Simulation summary

When ZnHg3Se4 (space group P-43m) is calculated with PET-OMAD-S (machine-learned potential), the speed of sound (shear waves, polycrystal) is 1.504 km/s and the θ$_{D}$ from elastic constants is 167.8 K.

We ran DFT (LDA) on AlGa$_{2}$P$_{2}$N (space group I$\bar{4}$m2) and found that its speed of sound (shear waves, polycrystal) is 3.794 km/s and its θ$_{D}$ from elastic constants is 491.8 K.

When ZnBe$_{3}$Te$_{4}$ (space group P$\bar{4}$3m) is calculated with DFT-PBEsol, the speed of sound (shear waves, polycrystal) is 2.565 km/s and the θ$_{D}$ from elastic constants is 295.8 K.

We ran DFT-PBEsol on K$_{4}$H$_{3}$Br (space group Pm$\bar{3}$m) and found that its speed of sound (shear waves, polycrystal) is 2.318 km/s and its θ$_{D}$ from elastic constants is 252.4 K.

We ran PET-OMAD-S (machine-learned potential) on CrMo (space group Pm-3m) and found that its speed of sound (shear waves, polycrystal) is 3.129 km/s and its θ$_{D}$ from elastic constants is 441.7 K.

When Li2CaGeO4 (space group I-42m) (+4.5% biaxial strain in the (001) plane) is calculated with DFT-PBEsol, the speed of sound (shear waves, polycrystal) is 3.641 km/s and the θ$_{D}$ from elastic constants is 537.6 K.

When Hg4TeS3 (space group P-43m) is calculated with PET-OMAD-S (machine-learned potential), the speed of sound (shear waves, polycrystal) is 1.345 km/s and the θ$_{D}$ from elastic constants is 149.6 K.

We ran DFT-PBEsol on Ag$_{3}$Sr (space group Pm$\bar{3}$m) and found that its speed of sound (shear waves, polycrystal) is 1.145 km/s and its θ$_{D}$ from elastic constants is 137.8 K.

We ran DFT-PBEsol on AlBN$_{2}$ (space group R3m) (-0.8% biaxial strain in the (0001) plane) and found that its speed of sound (shear waves, polycrystal) is 6.604 km/s and its θ$_{D}$ from elastic constants is 1089 K.

When K4ZnAsP (space group R3m) is calculated with DFT-PBEsol, the speed of sound (shear waves, polycrystal) is 1.921 km/s and the θ$_{D}$ from elastic constants is 196.1 K.

When Y2ZnCu (space group Fm-3m) is calculated with DFT-PBEsol, the speed of sound (shear waves, polycrystal) is 2.378 km/s and the θ$_{D}$ from elastic constants is 286.6 K.

We ran DFT-PBEsol on β-cristobalite silica (space group I$\bar{4}$2d) (+3% biaxial strain in the (001) plane) and found that its speed of sound (shear waves, polycrystal) is 3.647 km/s and its θ$_{D}$ from elastic constants is 469.7 K. As measured, unstrained SiO2 (amorphous, fused quartz) has a transverse speed of sound of 3764 m/s, or 3.764 km/s. As measured, unstrained SiO2 (hexagonal) has a Debye temperature of 602 K (from elastic constants).

When Al$_{8}$SrBa (space group Cmmm) is calculated with PET-OMAD-S (machine-learned potential), the speed of sound (shear waves, polycrystal) is 2.483 km/s and the θ$_{D}$ from elastic constants is 294.1 K.

We ran DFT-PBEsol on Cd$_{4}$TeSe$_{3}$ (space group Cm) and found that its speed of sound (shear waves, polycrystal) is 1.580 km/s and its θ$_{D}$ from elastic constants is 171.2 K.

When WV$_{3}$ (space group Fm$\bar{3}$m) is calculated with PET-OMAD-S (machine-learned potential), the speed of sound (shear waves, polycrystal) is 1.731 km/s and the θ$_{D}$ from elastic constants is 245.2 K.

When ZB gallium arsenide (-3% biaxial strain in the (001) plane) is calculated with DFT-PBEsol, the speed of sound (shear waves, polycrystal) is 2.814 km/s and the θ$_{D}$ from elastic constants is 333.2 K. When unstrained GaAs (F-43m) is measured, the transverse speed of sound is 3.35 km/s (300 K) and the Debye temperature is 344 K (0 K).

When CuAu-I AlGaAs$_{2}$ (-2.4% uniaxial strain along [001]) is calculated with DFT-PBEsol, the speed of sound (shear waves, polycrystal) is 3.012 km/s and the θ$_{D}$ from elastic constants is 352.8 K.

When PdPt3 (space group Pm-3m) is calculated with SevenNet-l3i5 (machine-learned potential), the speed of sound (shear waves, polycrystal) is 1.789 km/s and the θ$_{D}$ from elastic constants is 240.5 K.

We ran DFT-PBEsol on LiNa$_{3}$H$_{4}$ (space group Pm$\bar{3}$m) and found that its speed of sound (shear waves, polycrystal) is 4.201 km/s and its θ$_{D}$ from elastic constants is 593.1 K.

We ran PET-OMAD-S (machine-learned potential) on NaMg5 (space group P-62m) and found that its speed of sound (shear waves, polycrystal) is 3.091 km/s and its θ$_{D}$ from elastic constants is 356.1 K.

We ran PET-OMAD-S (machine-learned potential) on Ti2AlB6 (space group R-3m) and found that its speed of sound (shear waves, polycrystal) is 7.048 km/s and its θ$_{D}$ from elastic constants is 1134 K.

When TaHfB$_{4}$ (space group Pmmm) is calculated with PET-OMAD-S (machine-learned potential), the speed of sound (shear waves, polycrystal) is 4.120 km/s and the θ$_{D}$ from elastic constants is 642.0 K.